DFT-PBEsol gives Au3N (Pm-3m) an atomic volume of 19.1 Å³ per atom.
r2SCAN+rVV10 predicts that FrSb2Se4 (P-1) has an atomic volume of 31.7 Å³ per atom.
DFT-r2SCAN predicts that TlCu4S3 (P4/mmm, no. 123) has an atomic volume of 17.5 Å³ per atom.
DFT-r2SCAN gives Mg2MnPd5 (Pbam, no. 55) an atomic volume of 15.2 Å³ per atom.